{"formula": "N1 O2", "sg": "Im-3", "xc": "LDA", "lowest zone-center optical phonon frequency (negative if imaginary) [1/cm]": 76.16}
{"formula": "half-Heusler ZrRuTe", "case": "ε = +2.4% along [111], all other strain components zero", "xc": "r²SCAN", "lowest zone-center optical phonon frequency (negative if imaginary) [1/cm]": 166.9}
{"formula": "Ba2 Cl2 Mg1 O2", "sg": "C2/m", "xc": "r²SCAN", "lowest zone-center optical phonon frequency (negative if imaginary) [1/cm]": -36.11, "mean clamped-ion dielectric constant": 3.235, "orientationally averaged refractive index in the long-wavelength limit": 1.799}
{"formula": "chalcopyrite AgGaTe2", "case": "uniaxial strain ε = -2.25% along [110]", "xc": "optB88-vdW", "remark": "doubtful: the pseudopotential, basis or grid may have caused an error", "lowest zone-center optical phonon frequency (negative if imaginary) [1/cm]": 17.36}
{"formula": "Ir1 Te2 Tl1", "sg": "P-3m1", "case": "in the unit cell of KIrTe2", "xc": "HSE", "lowest zone-center optical phonon frequency (negative if imaginary) [1/cm]": 32.08}
{"formula": "Ge1 Ir1 Sr2", "sg": "Amm2", "xc": "PET-OMAD-S (machine-learned potential)", "lowest zone-center optical phonon frequency (negative if imaginary) [1/cm]": 66.43}
{"formula": "In2 N1 P1", "sg": "P3m1", "xc": "GGA-PBEsol", "lowest zone-center optical phonon frequency (negative if imaginary) [1/cm]": 30.45}
{"formula": "Ag3 Br3 Fr2 I2", "sg": "C2/m", "xc": "PET-MAD-S 1.6 (machine-learned potential)", "lowest zone-center optical phonon frequency (negative if imaginary) [1/cm]": -33.02}